Computed values

We ran GGA-PBEsol on Nb6PdPt (space group Pm-3) and found that its unit cell volume is 134.9 Å³ and its number of formula units Z is 1.
We ran GGA-PBEsol on cubic K2TeCl6 (space group Fm-3m) and found that its unit cell volume (36 atoms) is 1024 Å³.
When Ga2AlNP2 (space group Imm2) is calculated with SevenNet-l3i5 (machine-learned potential), the cell volume V (Z = 2) is 202.5 Å³.
When Cu2SeS4 (space group C2) is calculated with GGA-PBE, the volume of the conventional unit cell (Z = 2) is 434.6 Å³.